First-principles data

When BaPt2SnAs [P21/m] is calculated with r2SCAN, the absorption of a small sphere in water (400 to 700 nm) is 25 μm²/μm³ and the absorption of a small sphere in water (700 to 1350 nm) is 5.2 μm²/μm³.

We ran r2SCAN+rVV10 on cubic antiperovskite Ca3PN and found that its formation energy is -1.3 eV/atom.

We ran HSE06 on C10H14MnO9 [P-1] and found that its calculated band gap is 4.6 eV.

When a magnesium-on-scandium substitution in SrCuScSe2S [Cmcm] (at the defect's most favorable μ limit) is calculated with r2SCAN with HSE06 band edges, the formation energy with Fermi level at valence band top (charge 0) is 0.92 eV and the formation energy with Fermi level at valence band top (charge -1) is 0.94 eV.

When Pb7HgSe7Te [P3m1] is calculated with LAK, the density of states within about 0.4 eV of the Fermi level is 0.068 states/eV per atom.

We ran r2SCAN on PaSiSe [Immm] and found that its bulk modulus is 71 GPa.

When SnAs3 [Pmm2] is calculated with r2SCAN, the states at the Fermi level is 0.33 per eV per atom.

When Al2STe2 [Imm2] is calculated with BLYP, the volume is 33 Å³/atom.